Computed values

## Re2Os4AlB5 (rhenium osmium aluminum boride) (space group P-6m2)
r2SCAN meta-GGA results
1/α at 30.4 nm (TDDFT): 27.6 nm
1/α at 58.4 nm (TDDFT): 5.2 nm
R(30.4 nm) from TDDFT: 1.06 %
R(58.4 nm) from TDDFT: 34.0 %

## CuAl2O4 (space group Fd-3m)
r2SCAN meta-GGA results
1/α at 30.4 nm (TDDFT): 17.7 nm
1/α at 58.4 nm (TDDFT): 5.7 nm
R(30.4 nm) from TDDFT: 1.42 %
R(58.4 nm) from TDDFT: 19.6 %

## TiP2 (space group Pnma)
DFT-LDA results
1/α at 30.4 nm (TDDFT): 16.7 nm
1/α at 58.4 nm (TDDFT): 16.9 nm
R(30.4 nm) from TDDFT: 0.62 %
R(58.4 nm) from TDDFT: 28.0 %
attenuation length at λ = 30.4 nm normalized to its value at λ = 58.4 nm: 1.0

## In2TaCl6 (indium tantalum chloride) (space group I4/mmm)
DFT-LDA results
1/α at 30.4 nm (TDDFT): 54.0 nm
1/α at 58.4 nm (TDDFT): 14.3 nm
R(30.4 nm) from TDDFT: 0.12 %
R(58.4 nm) from TDDFT: 4.9 %
attenuation length at λ = 30.4 nm normalized to its value at λ = 58.4 nm: 3.8